Computed values

band alignment in G0W0 (on r²SCAN's bands) gives the (101) surface of weberite-type La3TaO7 (Cmcm) a surface G0W0 ionization potential of 7.06 eV, a depth of the G0W0 quasiparticle conduction band edge below the vacuum level of 1.43 eV, an E_CBM − E(H⁺/H₂) at pH 7 (G0W0, vacuum energy scale) of 2.59 eV, a G0W0 driving force for oxygen evolution at pH 7 of 1.80 eV and a limiting driving force for water splitting at pH 7 on the most stable surface (G0W0) of 1.80 eV.
band alignment in G0W0 (on r²SCAN's bands) predicts that the (110) surface of Al2SbP (I-42d) has a surface G0W0 ionization potential of 6.10 eV, a depth of the G0W0 quasiparticle conduction band edge below the vacuum level of 4.04 eV, an E_CBM − E(H⁺/H₂) at pH 7 (G0W0, vacuum energy scale) of -0.01 eV, a G0W0 driving force for oxygen evolution at pH 7 of 0.85 eV and a limiting driving force for water splitting at pH 7 on the most stable surface (G0W0) of -0.01 eV.